Simulation summary

| Crystal | Symmetry | Method | Result |
|---|---|---|---|
| Y2MgCd | Fm-3m | r2SCAN meta-GGA | unit cell volume (16 atoms) 428.2 Å³; volume per atom 26.76 Å³ |
| CuInSe2 | P-4m2 | r2SCAN meta-GGA | unit cell volume (Z = 1) 98.38 Å³ |
| Mg$_{2}$Ir$_{2}$Si | P4/mbm | DFT (PBEsol) | unit cell volume 161.5 Å³; number of atoms in the cell 10 |
| B$_{2}$PSb | Pmc2$_{1}$ | PET-MAD-S 1.6 (machine-learned potential) | unit cell volume (Z = 2) 116.5 Å³ |
| Mg$_{2}$BiVN$_{4}$ | I-4m2 | DFT (PBE) | unit cell volume (16 atoms) 188.4 Å³ |
| MgHg$_{3}$Te$_{4}$ | P-4m2 | r2SCAN meta-GGA | unit cell volume 280.4 Å³; number of atoms in the cell 8 |
| alpha-LiAlO2 | R-3m | rigid-ion Morse (force field) | unit cell volume (hexagonal axes) 95.33 Å³; number of formula units Z 3 |
| Bi2MgTe4 | Cmc21 | r2SCAN+rVV10 | unit cell volume (Z = 4) 934.1 Å³ |
| corundum-type indium(III) oxide | - | r2SCAN+rVV10 | unit cell volume (hexagonal axes) 379.2 Å³; number of formula units Z 6; volume per atom 12.64 Å³ |
| Ca$_{2}$PN$_{3}$ | Cmce | r2SCAN+D3(BJ) | unit cell volume (48 atoms) 592.3 Å³ |
| delafossite copper gallium oxide | - | DFT-LDA | unit cell volume (hexagonal axes, Z = 3) 129.6 Å³; volume per atom 10.80 Å³ |
| barium peroxide | Pa-3 | r2SCAN+rVV10 | unit cell volume 225.1 Å³; number of atoms in the cell 12 |
| fluorite-type silica | - | r2SCAN+D3(BJ) | unit cell volume (Z = 4) 92.32 Å³ |
| BaPdTe | P6$_{3}$/mmc | DFT (PBE) | unit cell volume 178.7 Å³; number of formula units Z 2 |
| tin monosulfide | Pnma | DFT (PBEsol) | unit cell volume 186.9 Å³; number of formula units Z 4; volume per atom 23.36 Å³ |
| Sn$_{2}$GeSi$_{3}$N$_{8}$ | Pm | PET-OMAD-S (machine-learned potential) | unit cell volume (14 atoms) 176.8 Å³ |